First-principles data

At the r²SCAN level, Ir3InAl2 (space group P4/mmm) shows an energy above hull of 17 meV/atom, a cohesive energy of 5.90 eV/atom, a states at Fermi level of 0.30 per eV per atom, an unenhanced Sommerfeld coefficient of 4.20 mJ/(mol K²), a density of 14.17 g/cm³ and a formation energy with spin-orbit coupling of -0.715 eV/atom.